First-principles data

Within r2SCAN+U, Na2LiMnF6 (P21/c) is found to have a valence band effective density of states N_v at room temperature of 2.6e+20 cm⁻³, an E(VB) − E(VB−1) in the spin channel of the valence-band maximum of 0.00 eV and a magnitude of the VBM offset between spin channels of 2.43 eV.
Within r2SCAN+U+rVV10, PdCo2CsCl8 (R-3) is found to have a valence band effective density of states N_v at room temperature of 6e+19 cm⁻³, an E(VB) − E(VB−1) in the spin channel of the valence-band maximum of 0.36 eV and a magnitude of the VBM offset between spin channels of 0.58 eV.
Within r2SCAN+rVV10, Sn2EuI6 (R-3m) is found to have a valence band effective density of states N_v at room temperature of 4.9e+20 cm⁻³, an E(VB) − E(VB−1) in the spin channel of the valence-band maximum of 0.00 eV and a magnitude of the VBM offset between spin channels of 1.80 eV.
Within r2SCAN+U+rVV10, C6H20CuNiO16 (P-1) is found to have a valence band effective density of states N_v at room temperature of 5.3e+20 cm⁻³, an E(VB) − E(VB−1) in the spin channel of the valence-band maximum of 0.86 eV and a magnitude of the VBM offset between spin channels of 0.33 eV.
Cr12Ga2Mg3Se24 (I-4m2) was studied in DFT (r2SCAN), where its valence band effective density of states N_v at room temperature equals 2.2e+20 cm⁻³, its E(VB) − E(VB−1) in the spin channel of the valence-band maximum equals 0.00 eV and its magnitude of the VBM offset between spin channels equals 0.25 eV.
Within r2SCAN+U, MnTi2P3O12 (R-3c) is found to have a valence band effective density of states N_v at room temperature of 2.5e+20 cm⁻³, an E(VB) − E(VB−1) in the spin channel of the valence-band maximum of 0.02 eV and a magnitude of the VBM offset between spin channels of 2.31 eV.
Within r2SCAN+rVV10, RuRb2Br6 (Fm-3m) is found to have a valence band effective density of states N_v at room temperature of 3.3e+20 cm⁻³, an E(VB) − E(VB−1) in the spin channel of the valence-band maximum of 0.57 eV and a magnitude of the VBM offset between spin channels of 0.51 eV.
TlTi2Br6 (C2/m) was studied in r2SCAN+U+rVV10, where its valence band effective density of states N_v at room temperature equals 2.3e+20 cm⁻³, its E(VB) − E(VB−1) in the spin channel of the valence-band maximum equals 0.40 eV and its magnitude of the VBM offset between spin channels equals 1.57 eV.
Within r2SCAN+rVV10, CeCsS2 (P63/mmc) is found to have a valence band effective density of states N_v at room temperature of 2.3e+21 cm⁻³, an E(VB) − E(VB−1) in the spin channel of the valence-band maximum of 0.00 eV and a magnitude of the VBM offset between spin channels of 2.11 eV.
LiPuO6P (P-1) was studied in DFT (r2SCAN), where its valence band effective density of states N_v at room temperature equals 9.1e+20 cm⁻³, its E(VB) − E(VB−1) in the spin channel of the valence-band maximum equals 0.05 eV and its magnitude of the VBM offset between spin channels equals 0.30 eV.
Within r2SCAN+U, VNaK2OF5 (I4mm) is found to have a valence band effective density of states N_v at room temperature of 9.5e+20 cm⁻³, an E(VB) − E(VB−1) in the spin channel of the valence-band maximum of 2.24 eV and a magnitude of the VBM offset between spin channels of 2.41 eV.
LiNpSn2Cl8 (P-1) was studied in r2SCAN+rVV10, where its valence band effective density of states N_v at room temperature equals 4.5e+20 cm⁻³, its E(VB) − E(VB−1) in the spin channel of the valence-band maximum equals 0.08 eV and its magnitude of the VBM offset between spin channels equals 1.25 eV.